Computed values

MnNiAl in I4mm, #107 / r2SCAN / conventional cell volume (6 atoms): 77.70 Å³ / volume per atom: 12.95 Å³
Ag₂Au₃Sn in P1, #1 / PBEsol / conventional cell volume (6 atoms): 106.4 Å³
Pb₂TeS in R3̄m, #166 / r2SCAN / conventional cell volume (hexagonal axes): 366.4 Å³ / number of atoms in the cell: 12
Ta₄Nb₂C₃ in P3m1, #156 / PBEsol / conventional cell volume (9 atoms): 123.1 Å³
SrGeF₆ in Fm3̄m, #225 / HISS / conventional cell volume: 592.8 Å³ / number of atoms in the cell: 32
La24MnTi7O48 in Cm / HSE06 / conventional cell volume (160 atoms): 2565 Å³ / volume per atom: 16.03 Å³
Nd₃Si₂O₈Cl in C2/c, #15 / r2SCAN / conventional cell volume: 789.0 Å³ / number of atoms in the cell: 56
BaSn₅ in P6/mmm, #191 / PBEsol / conventional cell volume (Z = 1): 173.7 Å³
Tb₂Co(SO₄)₂(TeO₃)₂ in P1̄, #2 / r2SCAN+U / conventional cell volume: 287.5 Å³ / number of atoms in the cell: 21 / volume per atom: 13.69 Å³
Ge₃N₂O₃ in Cmc2₁, #36 / r2SCAN / conventional cell volume (32 atoms): 345.2 Å³
CoCdCr₄O₈ in F4̄3m, #216 / r2SCAN (remark: not the ground state) / conventional cell volume: 614.8 Å³ / number of formula units Z: 4
Au2Ag2In3Sn5 in Fmm2 / HISS / conventional cell volume: 1179 Å³ / number of atoms in the cell: 48
YAlIn₂N₄ in Pmm2, #25 / r2SCAN / conventional cell volume: 97.84 Å³ / number of formula units Z: 1
Mn₇AuN₂ in P4/mmm, #123 / r2SCAN / conventional cell volume (Z = 1): 127.6 Å³ / volume per atom: 12.76 Å³
MgCdSc₈Zr₂ in I4/mmm, #139 / r2SCAN / conventional cell volume: 569.5 Å³ / number of formula units Z: 2
Co₃In₂P₂ in R3̄m, #166 / PBEsol / conventional cell volume (hexagonal axes): 314.2 Å³ / number of atoms in the cell: 21
CeHgAsN in P4/nmm, #129 / r2SCAN / conventional cell volume: 157.4 Å³ / number of formula units Z: 2
CdIn₄Sb₄Se in R3m, #160 / PBEsol / conventional cell volume (hexagonal axes): 1003 Å³ / number of formula units Z: 3 / volume per atom: 33.43 Å³
Na2S2O6 in P21/c / PBE / conventional cell volume (20 atoms): 365.2 Å³
L12 FeNi₃ / MACE-MPA-0 (machine-learned potential) / conventional cell volume: 44.64 Å³ / number of formula units Z: 1
CaHg₂SnO₅ in P3m1, #156 / PBE+D3(BJ) / conventional cell volume (Z = 1): 122.5 Å³
NiAs-type MnAs / PET-OMat-S (machine-learned potential) / conventional cell volume (Z = 2): 63.28 Å³
In2Al4N5P in P3m1 / PET-MAD-S 1.6 (machine-learned potential) / conventional cell volume (12 atoms): 161.1 Å³
MgCd₂ZnTe₃S in Cm, #8 / PBEsol / conventional cell volume: 475.3 Å³ / number of formula units Z: 2